DFT results

At the perturbation theory (r2SCAN) level, tetragonal InCu2BSe4 (I-4) shows an ion-clamped dielectric constant passed to AMSET of 9.3. According to r2SCAN+rVV10, anti-ThCr2Si2-type La2BiO2(101) on a tetragonal AlInAs2(100) [zincblende (110)] substrate has a shortest distance across the interface of 1.76 Å and an interfacial dipole energy of -2.47 eV. At the r²SCAN level, orthorhombic Sr-Cu-Sn compound Sr2Cu3Sn5 (Ibam) shows a g(E_F) of 0.36 per eV per atom. According to r2SCAN+rVV10, monoclinic C5H8N4O4 (Cc) has a 11 component of the elastic stiffness tensor in Voigt notation of 30.1 GPa, a 12 component of the elastic stiffness tensor in Voigt notation of 19.7 GPa, a 13 component of the elastic stiffness tensor in Voigt notation of 23.9 GPa, a 22 component of the elastic stiffness tensor in Voigt notation of 26.0 GPa, a 23 component of the elastic stiffness tensor in Voigt notation of 13.4 GPa and a 33 component of the elastic stiffness tensor in Voigt notation of 33.4 GPa. At the SevenNet-l3i5 (machine-learned potential) level, rhombohedral Fe-Ir compound FeIr4 (R-3m) shows an elastic stiffness constant C44 of 77.62 GPa, a Voigt-Reuss-Hill Poisson ratio ν_VRH of 0.332, a speed of sound (longitudinal, polycrystalline) of 4.523 km s⁻¹, a polycrystalline transverse sound velocity of 2.270 km s⁻¹ and a Debye temperature derived from elastic moduli of 315.8 K. According to r²SCAN, tetragonal Pd-Ag-Ga compound Pd7AgGa2 (I4/mmm) has a 450 nm reflectance of 52 %, a 550 nm reflectance of 57 %, a 633 nm reflectance of 58 % and a 650 nm reflectance of 59 %. According to r2SCAN+rVV10 with HSE06 band edges, tetragonal RuIn3(100) on tetragonal TeO2(110) has a valence band offset (RuIn3 relative to TeO2) of 0.926 eV and a conduction band offset (RuIn3 relative to TeO2) of -2.64 eV. According to r2SCAN+rVV10, RbK2TlI4 (P2/m) has an effective mass of holes at 14° to the ab-plane normal of 1.7 mₑ, a hole effective mass along the b axis of 4.4 mₑ and a hole effective mass at 14 degrees from the crystallographic a direction of 6.4 mₑ. According to r²SCAN, rhombohedral Sc-Co-Zn compound Sc2CoZn3 (R-3m) has an occupation n_3d per Sc atom of 2.1, a Sc 3d-band center vs. E_F (occupied states) of -1.60 eV, an occupation n_3d per Co atom of 7.9, a Co 3d-band center vs. E_F (occupied states) of -1.96 eV, an occupation n_3d per Zn atom of 9.9 and a Zn 3d-band center vs. E_F (occupied states) of -7.39 eV. According to r²SCAN, monoclinic Ba-Sn-Bi compound BaSn2Bi (Cm) has a ΔH_f of -0.50 eV per atom. According to r²SCAN, orthorhombic lithium strontium indium germanide (LiSr2InGe2) (Pnma) has a 44 component of the elastic stiffness tensor in Voigt notation of 41.0 GPa, a 55 component of the elastic stiffness tensor in Voigt notation of 32.9 GPa and a 66 component of the elastic stiffness tensor in Voigt notation of 40.4 GPa. According to r2SCAN+rVV10, glassy Sn26.7Hf6.7O66.7 (remark: a learned potential made the glass) has a density ρ of 7.12 g cm⁻³.